First-principles data

* RhPt3B2 [Pm]: r²SCAN elastic constant (C46) -1.0 GPa
* Y3IrO7 [P21/m]: r²SCAN elastic constant (C46) -12.6 GPa
* PdTe2 [C2/m]: r2SCAN+rVV10 elastic constant (C44) 20.5 GPa, elastic constant (C55) 29.9 GPa, elastic constant (C66) 23.2 GPa, elastic constant (C15) -12.0 GPa, elastic constant (C25) 0.5 GPa, elastic constant (C35) -5.4 GPa
* Ca5Si3F [I4/mcm]: r²SCAN elastic constant (C11) 101 GPa, elastic constant (C12) 22.2 GPa, elastic constant (C13) 29.7 GPa, elastic constant (C33) 80.1 GPa, elastic constant (C44) 39.7 GPa, elastic constant (C66) 37.1 GPa
* TiCuIn [Cmcm]: r²SCAN elastic constant (C44) 64.7 GPa, elastic constant (C55) 53.3 GPa, elastic constant (C66) 79.3 GPa
* Ba4GaGe3 [Pmm2]: r²SCAN elastic constant (C11) 61.9 GPa, elastic constant (C12) 17.4 GPa, elastic constant (C13) 13.0 GPa, elastic constant (C22) 65.8 GPa, elastic constant (C23) 22.4 GPa, elastic constant (C33) 46.0 GPa
* Pd2AuSn4 [R-3m]: r²SCAN elastic constant (C11) 123 GPa, elastic constant (C12) 81.9 GPa, elastic constant (C13) 69.4 GPa, elastic constant (C33) 155 GPa, elastic constant (C44) 29.0 GPa, elastic constant (C14) -2.6 GPa
* Ti5Ni4In [P4/m]: r²SCAN elastic constant (C11) 214 GPa, elastic constant (C12) 145 GPa, elastic constant (C13) 114 GPa, elastic constant (C33) 219 GPa, elastic constant (C44) 56.5 GPa, elastic constant (C66) 56.8 GPa
* ScTa2Al4 [I4/mmm]: r²SCAN elastic constant (C11) 220 GPa, elastic constant (C12) 102 GPa, elastic constant (C13) 68.6 GPa, elastic constant (C33) 274 GPa, elastic constant (C44) 90.8 GPa, elastic constant (C66) 128 GPa
* K3TlCl6 [P21/c]: r2SCAN+rVV10 elastic constant (C44) 8.2 GPa, elastic constant (C55) 4.6 GPa, elastic constant (C66) 9.0 GPa, elastic constant (C15) -1.4 GPa, elastic constant (C25) -2.1 GPa, elastic constant (C35) 5.8 GPa
* Ca2CuGa [P21/m]: r²SCAN elastic constant (C11) 62.7 GPa, elastic constant (C12) 31.4 GPa, elastic constant (C13) 23.4 GPa, elastic constant (C22) 66.5 GPa, elastic constant (C23) 27.8 GPa, elastic constant (C33) 60.3 GPa
* Ca3Cu2Sn4 [C2/m]: r²SCAN elastic constant (C11) 74.6 GPa, elastic constant (C12) 48.6 GPa, elastic constant (C13) 31.0 GPa, elastic constant (C22) 100 GPa, elastic constant (C23) 20.6 GPa, elastic constant (C33) 110 GPa